{"compound": "PbGe2O6", "space_group": "P-31m", "method": "r2SCAN meta-GGA", "formation enthalpy [eV per atom]": -1.5}
{"compound": "Y2CuIn", "space_group": "Fm-3m", "method": "HSE06 hybrid DFT", "C44 [GPa]": 43.00, "Poisson's ratio (Voigt–Reuss–Hill average)": 0.264, "longitudinal sound velocity vl (polycrystalline) [km/s]": 4.335, "speed of sound (shear waves, polycrystal) [km/s]": 2.455, "elastic Debye temperature θD [K]": 280.2}
{"compound": "Nb6BiSb", "space_group": "Pm-3", "method": "r2SCAN meta-GGA", "electron occupation of the 4d subshell per niobium atom": 4.4, "centre of gravity of the occupied Nb 4d states with respect to the Fermi energy [eV]": -1.88, "electron occupation of the 6s subshell per bismuth atom": 1.4, "centre of gravity of the occupied Bi 6s states with respect to the Fermi energy [eV]": -12.20, "electron occupation of the 6p subshell per bismuth atom": 3.3, "centre of gravity of the occupied Bi 6p states with respect to the Fermi energy [eV]": -4.16}
{"compound": "In2SbGaAlAs5", "space_group": "Cm", "system": "+3% uniaxial strain along [001]", "method": "DFT (PBEsol)", "softest optical mode frequency at q = 0 (negative if unstable) [cm^-1]": 39.45}
{"compound": "Mg3Sc4S8", "space_group": "C2/m", "method": "r2SCAN meta-GGA", "interband part of Im ε(ω) at a photon energy of 3 eV": 0.60, "interband part of Im ε(ω) at a photon energy of 5 eV": 6.8}
{"compound": "Gd(CN2)Cl", "space_group": "P21/m", "method": "r2SCAN meta-GGA", "calculated E_gap [eV]": 3.2}
{"compound": "BiMo2S2", "space_group": "P21/m", "method": "r2SCAN meta-GGA", "principal EFG component Vzz at the Bi site [×10²¹ V/m²]": 73.0, "Bi-site field-gradient asymmetry parameter": 0.24, "magnitude of CQ(Bi) [MHz]": 745, "highest-frequency Bi NQR line [MHz]": 124}
{"compound": "Ag2ZnSiS4", "space_group": "Pmn21", "system": "Zn on the Ag site (Zn(Ag))", "method": "r²SCAN with HSE06 band edges", "unpaired-electron count n_unp at a net charge of +1": 0.00, "unpaired-electron count n_unp at a net charge of 0": 1, "unpaired-electron count n_unp at a net charge of -1": 0.00}
{"compound": "Zn6HgSe3Te4", "space_group": "R3m", "method": "DFT (PBEsol)", "softest optical mode frequency at q = 0 (negative if unstable) [cm^-1]": 17.03}
{"compound": "K2RaAm2O7", "space_group": "I4/mmm", "method": "HSE06 hybrid DFT", "calculated Eg (direct) [eV]": 2.86}
{"compound": "defect chalcopyrite ZnGa2S4", "space_group": "I-4", "system": "at 300 K", "method": "r2SCAN meta-GGA", "κph ∥ a [W/m-K]": 14, "κph ∥ b [W/m-K]": 14, "lattice thermal conductivity along the c axis [W/m-K]": 18}
{"compound": "MnP-type WP", "space_group": "Pnma", "system": "+1.5% biaxial strain in the (001) plane", "method": "DFT (PBEsol)", "softest optical mode frequency at q = 0 (negative if unstable) [cm^-1]": 125.6}
{"compound": "HfSnTe4(041) slab", "space_group": "Cmc21", "method": "r²SCAN+rVV10", "surface energy γ [J/m^2]": 0.2}
{"compound": "CaIn2P2", "space_group": "P63/mmc", "method": "HSE06, of the electrons alone, at long wavelengths", "optical anisotropy Δn": 0.108, "refr. index": 3.117}
{"compound": "film of cubic TiN(100) on tetragonal MgSiAs2(001)", "method": "r²SCAN+rVV10", "remark": "this method failed a lab check: work of separation", "interfacial work of separation [J/m^2]": 0.991}
{"compound": "Sc2MgPt9", "space_group": "P4/mmm", "method": "r2SCAN meta-GGA", "principal EFG component Vzz at the Sc site [×10²¹ V/m²]": -0.06, "Sc-site field-gradient asymmetry parameter": 0.00, "magnitude of CQ(Sc) [MHz]": 0.321, "highest-frequency Sc NQR line [MHz]": 0.069, "principal EFG component Vzz at the Mg site [×10²¹ V/m²]": 0.05, "Mg-site field-gradient asymmetry parameter": 0.00}
{"compound": "AuAsTe", "space_group": "Pca21", "method": "r²SCAN+rVV10 and r²SCAN", "remark": "signs depend on the cell's orientation", "e15 coefficient [C/m2]": 0.02, "e24 coefficient [C/m2]": 0.20, "e31 coefficient [C/m2]": -0.04, "e32 coefficient [C/m2]": 0.05, "e33 coefficient [C/m2]": 0.16}
{"compound": "ZrAgZn", "space_group": "P-6m2", "method": "r²SCAN-L", "volume per atom [A^3/atom]": 18}
{"compound": "SrYF5", "space_group": "C2/c", "system": "Y vacancy defect (Vac(Y))", "method": "r²SCAN with HSE06 band edges", "emission linewidth at 300 K for electron capture by the -2 charge state [eV]": 1.05}
{"compound": "K2MgUTe4", "space_group": "P2/m", "method": "r²SCAN+rVV10", "density of states at the Fermi energy including spin-orbit interaction [per eV per atom]": 0.30}
{"compound": "KTl2CdCl5", "space_group": "Immm", "method": "r²SCAN+rVV10", "volume per atom [A^3/atom]": 31}
{"compound": "MgZn2O3", "space_group": "Imm2", "system": "T/K = 600", "method": "r2SCAN meta-GGA", "phonon frequency at which cumulative κ_lat reaches 50% of the total [cm^-1]": 78, "phonon frequency at which cumulative κ_lat reaches 90% of the total [cm^-1]": 187}
{"compound": "Hf3PdAl3Si2", "space_group": "P-62m", "method": "r2SCAN meta-GGA", "reflectivity at 450 nm [%]": 49, "reflectivity at 550 nm [%]": 54, "reflectivity at 633 nm [%]": 52, "reflectivity at 650 nm [%]": 52}
{"compound": "Ti3AlCN", "space_group": "P-3m1", "method": "WC", "calculated E_gap [eV]": 0.0}
{"compound": "Co4PdPt3", "space_group": "Cm", "method": "r2SCAN meta-GGA", "calculated E_gap [eV]": 0.0}
{"compound": "LaMnGaO5", "space_group": "Pbam", "method": "r²SCAN+U", "bulk/shear modulus ratio": 2.28, "P-wave velocity VP [km/s]": 6.88, "sound velocity vT (shear mode) [km/s]": 3.62, "average sound speed v_avg [km/s]": 4.05, "θD [K]": 528, "minimum lattice thermal conductivity κ_min [W/m-K]": 1.5}
{"compound": "Rh2ZrSi", "space_group": "Cmcm", "method": "r2SCAN meta-GGA", "volume per atom [A^3/atom]": 15}
{"compound": "MgScNO", "space_group": "Pmma", "method": "HSE06 hybrid DFT", "volume per atom [A^3/atom]": 12}
{"compound": "P2WO8", "space_group": "C2/m", "system": "As replacing P (As(P)) (site 2 of 2), 1 in every 8 substituted", "method": "HSE06 hybrid DFT", "remark": "doubtful: it includes the strain energy of another functional's geometry", "substitutional energy [eV]": 4.1}
{"compound": "Zn0.6875Cd0.3125Se0.8125Te0.1875/Hg0.6875Cd0.3125S0.8125Te0.1875 interface, coherently strained to (001)-oriented InP", "method": "HSE06 + SOC", "CBM of Hg0.6875Cd0.3125S0.8125Te0.1875 relative to Zn0.6875Cd0.3125Se0.8125Te0.1875 [eV]": -1.118, "VBM of Zn0.6875Cd0.3125Se0.8125Te0.1875 relative to Hg0.6875Cd0.3125S0.8125Te0.1875 [eV]": -0.040, "calculated band gap Eg of Zn0.6875Cd0.3125Se0.8125Te0.1875 [eV]": 1.674, "calculated band gap Eg of Hg0.6875Cd0.3125S0.8125Te0.1875 [eV]": 0.516}
{"compound": "HgReO3", "space_group": "I4mm", "method": "r²SCAN+rVV10", "volume per atom [A^3/atom]": 16}
{"compound": "FeInAlF6", "space_group": "C2", "method": "r²SCAN+U", "formation enthalpy [eV per atom]": -2.9}